formula  space group  case  theory  result
indium monosulfide  Pnnm  (010) biaxial strain, ε = -3%  r²SCAN  longest distance from S to its first shell of neighbours 2.549 Å; strain normal to the (010) plane 1.186 %
CH4N2S  P21/c  at 2 GPa  HSE06+D3  longest distance from S to its first shell of neighbours 1.617 Å; change in volume -10.83 %